MgHfF6 [No. 225] by r²SCAN+U, scaled to measurement -> energy of Mn²⁺'s emission from r2SCAN+U 2.12 eV
Sr2TeF2 [No. 139], F-site vacancy (V_F) by DD-RSH-CAM -> transition level above valence band (+1/0) 1.98 eV, transition level below conduction band (+1/0) 1.91 eV, transition level above valence band (0/-1) 3.33 eV, transition level below conduction band (0/-1) 0.56 eV
Zn2Si2AsP3 [No. 5], As-site vacancy (V_As) by DD-RSH-CAM -> transition level above valence band (+1/0) 0.72 eV, transition level below conduction band (+1/0) 1.22 eV, transition level above valence band (0/-1) 1.08 eV, transition level below conduction band (0/-1) 0.86 eV
AgAl3As2Te2 [No. 115], temperature: 300 by Boltzmann equation in PBEsol -> mean lattice thermal conductivity at 300 K by the Boltzmann equation in PBEsol 3.07 W/(m K), lattice thermal conductivity in its worst direction at 300 K by the Boltzmann equation in PBEsol 1.32 W/(m K), ratio of the best direction's lattice thermal conductivity to the worst's at 300 K by the Boltzmann equation in PBEsol 2.98, mean width of the phonons, as a share of their frequency, at 300 K by the Boltzmann equation in PBEsol 2.00 %, share of the lattice thermal conductivity that is tunnelling between modes at 300 K by the Boltzmann equation in PBEsol 3.00 %